Calculated properties

NaBa3Y3Si6O20 in Ama2, orthorhombic / DFT (r2SCAN) / C11 193 GPa / C12 71.7 GPa / C13 51.2 GPa / C22 156 GPa / C23 56.2 GPa / C33 156 GPa
RhCu2(01-11) slab in P-3m1, trigonal, terminated by RhCu2 over RhCu2 / DFT (r2SCAN) / directionally averaged tensile surface stress 2.2 N/m
Ba3Al2Sn2 in Immm, (100) surface, 6.9 Å film / DFT (PBEsol) / electronic DOS in a window of about ±0.2 eV centered on the Fermi energy 0.707 states/eV per atom
Pt2GaSn in P21/m, monoclinic / DFT (r2SCAN) / bulk modulus B 142 GPa